Computed values

At the r2SCAN+rVV10 level, Ibam Ti6Ge5(110) on Pm-3m RuAl(100) shows a work of separation W_sep of 5.38 J m-2, a minimum distance across the interface d_min of 2.29 Å and a contact potential difference of 0.16 eV.
At the r2SCAN+rVV10 level, AuBaGdTe₃ (Cmcm, no. 63) shows a hull distance of 0.0 meV/atom, a cohesive energy of 4.42 eV atom⁻¹, a ρ_calc of 7.59 g/cm3 and a formation energy with SOC of -1.436 eV atom⁻¹.
At the r2SCAN+SOC level, holes in Ag₂MgSnTe₄ (I4̄2m, no. 121) (remark: The undoped crystal's own electrons and holes change the coefficient by 10 μV/K or more up to 10¹⁹ per cm³ at 600 K and up to 10¹⁹ at 900 K, and the second set's often at heavier doping and lower temperature too. Those values, of which some even have their sign reversed, hang on the gap, and on giving electrons and holes the same relaxation time. r2SCAN usually makes a gap too narrow. HSE06 gives these bands a gap of 0.64 eV) shows a peak relaxation-time-normalized power factor at 300 K with S at least 100 μV K⁻¹ in absolute value of 5.6 ×10¹⁰ W/(m K² s) and a peak relaxation-time-normalized power factor at 600 K with S at least 100 μV K⁻¹ in absolute value of 20 ×10¹⁰ W/(m K² s).
According to HSE06+SOC, the AlAs/In₀.₅Al₀.₅As₀.₂₅P₀.₇₅ heterojunction, coherently strained to (001)-oriented GaAs has a conduction band step from the first layer to the second layer of 0.113 eV, a valence band step from the second layer to the first layer of 0.024 eV, a calculated energy gap of the first layer of 1.971 eV and a calculated energy gap of the second layer of 2.109 eV.
At the r2SCAN level, MgPb₃PtTe₅ (R3m, no. 160) shows a lowest Γ-point phonon frequency excluding acoustic modes (imaginary reported as negative) of 29.56 cm⁻¹.
According to r2SCAN+rVV10, As₄CdIn₂Sn (I4̄2m, no. 121) has an α_V/3 at 300 K of 4.9 ×10⁻⁶ K⁻¹, a mean CLTE, 300 K to 1000 K of 5.3 ×10⁻⁶ K⁻¹, an α_L (full QHA, 300 K) of 5.1 ×10⁻⁶ K⁻¹, an average Gruneisen parameter at 300 K of 0.61, a thermal pressure coefficient at 300 K of 0.86 MPa/K and a zero-point volume expansion of 0.30 % of volume.
According to r2SCAN, hollandite TiO2 (I4/m) has a self-trapping energy of the electron polaron of 0.25 eV, a depth of the electron polaron state below the conduction band minimum of 0.91 eV and a Ti-site electron polaron level below the conduction band edge of 0.91 eV.
At the MACE-MPA-0 (machine-learned potential) level, HfPd₃Zn₂ (P4/mmm, no. 123) shows a formation enthalpy of -0.6 eV atom⁻¹.
At the r2SCAN level, Sc6FeGe2 (P-62m) shows a L* (CIELAB colour) of 73, an a* of -2, a CIELAB yellow-blue coordinate b* of 1 and a metric chroma C*_ab of 2.
At the r2SCAN+rVV10 level, InSe₃Y (R3m, no. 160) (evaluated at temperature T = 300 K) shows a phononic part of the thermal conductivity for heat flow along the crystallographic a axis of 8.6 W/(m K), a b-axis lattice thermal conductivity of 8.6 W/(m K) and a lattice thermal conductivity κ_l in the c direction of 1.7 W/(m K).
According to r2SCAN+rVV10, C₁₂H₁₂CuN₄O₄ (C2/c, no. 15) has an elastic constant C11 of 37.4 GPa, an elastic constant C12 of 16.2 GPa, an elastic constant C13 of 13.5 GPa, an elastic constant C22 of 25.5 GPa, an elastic constant C23 of 11.8 GPa and an elastic constant C33 of 19.2 GPa.
At the MACE-MPA-0 (machine-learned potential) level, BaCu₂P₂ (P4/nmm, no. 129) (+1.5% biaxial strain parallel to (001)) shows an average volume per atom of 19 Å3/atom.
At the r2SCAN level, Sc₂Zn₂Zr₃ (R3m, no. 160) shows an electron occupation of the 3d subshell per scandium atom of 1.9, an occupied Sc 3d band centre relative to E_F of -1.44 eV, an electron occupation of the 4d subshell per zirconium atom of 3.3, an occupied Zr 4d band centre relative to E_F of -1.60 eV, an electron occupation of the 3d subshell per zinc atom of 9.9 and an occupied Zn 3d band centre relative to E_F of -7.26 eV.
According to r2SCAN with HSE06 band edges, crystalline Ta3Ir on amorphous ZrO2 with 2 O/nm² between them (remark: a learned potential made the glass; doubtful) has a barrier height Φ_Bp of 3.899 eV.
At the r2SCAN level, KAcCuO3 (C2/m) shows a total magnetic moment per atom of 0.0 Bohr magnetons per atom.
At the r2SCAN with HSE06's shift level, amorphous Sb24As18Se58 (remark: a learned potential made the glass; this method failed a lab check: Tauc gap, between like materials) shows a calculated Tauc bandgap E_g of 1.382 eV.
At the r2SCAN level, the BiKO₂ (001) surface (C2/c, no. 15) (terminated by O over KBi) shows an isotropic part of the surface stress tensor (positive for tension) of 0.6 N/m.
According to r2SCAN, NbPt₂Sn₂Y (Pmn2₁, no. 31) has an EFG tensor eigenvalue V_zz for Y of 2.12 ×10²¹ V/m², a η_Q(Y) of 0.87, an EFG tensor eigenvalue V_zz for Nb of 1.96 ×10²¹ V/m², a η_Q(Nb) of 0.92, a magnitude of the Nb quadrupole coupling constant of 15.1 MHz and a highest-frequency Nb NQR line of 2.34 MHz.
According to r2SCAN, CrNb₂Se₄ (C2/m, no. 12) has an elastic constant C44 of 55.6 GPa, an elastic constant C55 of 44.9 GPa, an elastic constant C66 of 35.1 GPa, an elastic constant C15 of -9.8 GPa, an elastic constant C25 of 9.1 GPa and an elastic constant C35 of 2.7 GPa.
According to HSE06, SrPd2SiP (I4mm) has a lowest Γ-point phonon frequency excluding acoustic modes (imaginary reported as negative) of 95.20 cm⁻¹.
According to r2SCAN shifted to the HSE06 gap, O₆OsRhSr (P312, no. 149) has a refractive index at 589 nm (E ⊥ c) of 3.67 and a refractive index along the c axis at 589 nm of 2.14.
At the SevenNet-l3i5 (machine-learned potential) level, Hg₂OTe (I4̄2d, no. 122) (remark: doubtful: it relaxed to a cell whose proportions differ from the given one's by over 8%) shows a Voigt–Reuss–Hill shear modulus of 5.47 GPa, a Young's modulus (Voigt–Reuss–Hill average) of 15.94 GPa, an elastic tensor component C11 of 86.25 GPa, an elastic tensor component C12 of 71.63 GPa, an elastic tensor component C13 of 62.51 GPa and an elastic tensor component C33 of 56.35 GPa.
According to r2SCAN, K3Ca(PO4)2 (C2/m) has an EFG tensor eigenvalue V_zz for Ca of 0.95 ×10²¹ V/m², a η_Q(Ca) of 0.61, a magnitude of the Ca quadrupole coupling constant of 0.936 MHz, a highest-frequency Ca NQR line of 0.193 MHz, an EFG tensor eigenvalue V_zz for P of 0.69 ×10²¹ V/m² and a η_Q(P) of 0.14.
According to r2SCAN, CePdSb (P63/mmc) has a magnitude of m_s(Ce) with SOC of 1.04 μB.
According to r2SCAN, AgAl₃La₂Zn₄ (P4̄m2, no. 115) has a formation enthalpy of -0.4 eV atom⁻¹.
According to r2SCAN, Al₄Ga₃W₂ (C2/m, no. 12) has a density of states at the Fermi level of 0.25 per eV per atom.
According to HSE06, AgO₃Pt (Fd3̄m, no. 227) has a calculated spin-resolved band gap (one channel) of 3.60 eV.
At the r2SCAN+rVV10 level, Ag₃Cl₈Ru (R3̄m, no. 166) shows a formation enthalpy of -0.7 eV atom⁻¹.
According to r2SCAN, Al₁₆Pd₇Sc₆ (Fm3̄m, no. 225) has an average linear coefficient of thermal expansion (CTE) at 1000 K of 12.8 ×10⁻⁶ K⁻¹ and an average linear coefficient of thermal expansion (CTE) at 1300 K of 12.9 ×10⁻⁶ K⁻¹.
According to r2SCAN, C₂CrSc (P6₃/mmc, no. 194) has a bulk modulus B_0 of 190 GPa.
According to r2SCAN shifted to the HSE06 gap, Cs₂O₆PtSe₂ (C2/m, no. 12) has a n_∞ of 1.81, an electronic part of the relative permittivity (ε_el) of 3.29, an index of refraction at 589 nm of 1.86, an optical anisotropy Δn in the long-wavelength limit of 0.160, a refractive-index anisotropy at 589 nm of 0.187 and an Abbe value of 26.
At the r2SCAN+rVV10 level, AsBa₆P₃ (R3, no. 146) (evaluated at temperature T = 600 K) shows a κ_L along a in a single 100 nm grain of 0.53 W/(m K), a b-axis lattice thermal conductivity of a single 100 nm grain of 0.53 W/(m K) and a lattice thermal conductivity κ_L of an individual 100 nm crystallite along the c axis of 0.57 W/(m K).